formula; symmetry; functional; unit cell volume (16 atoms) [Å³]
K₂TlTaSe₄; I4̄2m, no. 121; DFT (LDA); 459.4